Compound	Symmetry	Functional	Result
FePd15Cu4	P4/mmm	r2SCAN meta-GGA	mean atomic volume 14.2 Å^3/atom
Si2N2O(100) [Cmc21]/InGaO3(0001) [P63/mmc]	-	r2SCAN+rVV10	shortest nearest-neighbor distance across the interface 1.63 Å
monolayer phosphorene on CuZn(110)	-	r2SCAN+rVV10	work of separation without relaxation 1.01 J/m2; interface distance d 2.50 Å; contact work function 4.70 eV; sheet-induced vacuum level shift 0.000716 eV
ML GaS supported on TaSe2	-	r2SCAN+rVV10	work of separation without relaxation 0.251 J/m2; interface distance d 3.40 Å; contact work function 5.61 eV; sheet-induced vacuum level shift -0.179 eV